Computed values

formula & method & remark & Cahill-Pohl lower limit to the thermal conductivity at 300 K [W m-1 K-1] & high-temperature limit of the Cahill-Pohl minimum thermal conductivity [W m-1 K-1] & longitudinal sound velocity [km/s] & transverse sound velocity [km/s] \\
\hline
a-Ga$_{30}$As$_{6}$Te$_{64}$ & r²SCAN+rVV10 & a learned potential made the glass; its conductivities tend to be high & 0.28 & 0.28 & 2.47 & 1.39 \\